{"compound": "Sr2SnNbO6", "space_group": "P4/mmm, tetragonal", "method": "MACE-MPA-0 (machine-learned potential)", "volume of the unit cell [Å³]": 139.0, "number of atoms in the cell": 10}
{"compound": "Mn2C", "space_group": "P63/mmc", "method": "HSE06 hybrid DFT", "volume of the unit cell [Å³]": 50.55, "number of atoms in the cell": 6}
{"compound": "As5N2S8Cl5", "space_group": "P1, triclinic", "method": "r2SCAN+D4", "volume of the unit cell (20 atoms) [Å³]": 515.2}
{"compound": "dirubidium pentafluoroaluminate (Rb2AlF5)", "space_group": "P4/mmm, tetragonal", "method": "HSE06 hybrid DFT", "volume of the unit cell [Å³]": 148.3, "number of formula units Z": 1, "volume per atom [Å³]": 18.54}
{"compound": "U2Ru3Al", "space_group": "P6_3/mmc, hexagonal", "method": "r2SCAN meta-GGA", "volume of the unit cell [Å³]": 200.9, "number of formula units Z": 2}
{"compound": "CaIn2Si2", "space_group": "P4mm, tetragonal", "method": "DFT (PBEsol)", "volume of the unit cell (Z = 1) [Å³]": 135.3}
{"compound": "pentaniobium trisilicide (Nb5Si3)", "space_group": "I4/mcm, tetragonal", "method": "r2SCAN meta-GGA", "volume of the unit cell (Z = 4) [Å³]": 515.2, "volume per atom [Å³]": 16.10}
{"compound": "GeSe3", "space_group": "C2/m", "method": "r2SCAN+rVV10", "volume of the unit cell [Å³]": 468.3, "number of formula units Z": 4}